First-principles data

| Formula | Symmetry | Theory | Remark | Result |
|---|---|---|---|---|
| Na2ZnVO4 | P-6m2 | DFT-PBE | - | total magnetic moment per formula unit 0.25 μB |
| InAlSiS4 | I-4, #82 | DFT-r2SCAN | - | magnetic moment per formula unit 0.00 μB |
| GdFe2 | Fd-3m, #227 | DFT (LDA) | not the ground state | total spin moment 9.67 μB per formula unit |
| CrRh2S4 | Fd-3m, #227 | vdW-DF2 | - | total magnetic moment 0.00 μB per formula unit |
| MnNi2Al4 | R-3m | DFT-HSE06 | other calculations of this phase find no net moment | total magnetic moment per formula unit 3.60 μB |
| NaVN2 | I-42d | DFT-r2SCAN | - | net magnetic moment 0.00 μB/formula unit |
| RuCu2AlSi | P4/mmm, #123 | DFT-r2SCAN | - | total spin moment 0.00 μB per formula unit |
| BaSiTeO6 | P312, #149 | DFT-r2SCAN | - | net magnetic moment 0.00 μB per formula unit |
| BeMnPaO5 | C2/c, #15 | r²SCAN+U | - | net moment per formula unit 4.0 μB |
| CoPtSn4 | P4/mmm | DFT-r2SCAN | - | magnetic moment per formula unit 0.00 μB |
| Li4CuZnO4 | Pmm2 | DFT-r2SCAN | - | total magnetic moment 0.00 μB/formula unit |
| SbFe7O12 | Cm | DFT-r2SCAN | another spin order may be lower | total magnetic moment 4.98 μB per formula unit |